DFT results

crystal	symmetry	functional	enthalpy of formation [eV/atom]
KCr3(SO4)2(OH)6	R-3m	r2SCAN+U	-1.76